crystal, space group, case, theory, remark, maximum stable defect charge q [e]
monoclinic ZrO2, P21/c, Ga on Zr's site, hybrid DFT (HSE06), the host may rearrange around Ga_Zr(+2); shallow levels aren't counted, 2
alpha-Al2O3, R-3c, defect pair of the oxygen self-interstitial and a substitutional gallium impurity at the aluminum site (O_{i}–Ga_{Al}), hybrid DFT (HSE06), the host may rearrange around Ga_Al–O_i(+2); shallow levels aren't counted, 2
cubic CaF2, -, defect pair of a substitutional yttrium impurity at the calcium site and a substitutional yttrium impurity at the calcium site (Y_{Ca}–Y_{Ca}), hybrid DFT (HSE06), shallow levels aren't counted, 2
m-HfO2, -, defect pair of a substitutional silicon impurity at the hafnium site and a substitutional sulfur impurity at the oxygen site (Si_{Hf}–S_{O}), hybrid DFT (HSE06), the host may rearrange around S_O–Si_Hf(+8); S_O–Si_Hf(+8) may not be converged; a level of S_O–Si_Hf may be missing; shallow levels aren't counted, 8